Simulation summary

SG4 predicts that YCoAl₂ [Cmcm, orthorhombic] has a unit cell volume (Z = 4) of 275.2 Å³.
r²SCAN predicts that PdAl₂ [Fm3̄m, cubic] has a unit cell volume of 205.4 Å³ and a number of atoms in the cell of 12.
PBE predicts that beta-CoAl has a volume of the conventional unit cell of 23.17 Å³ and a number of atoms in the cell of 2.
r²SCAN predicts that Ni₄Pt₅ [C2/m, monoclinic] has a volume of the conventional unit cell of 241.9 Å³ and a number of formula units Z of 2.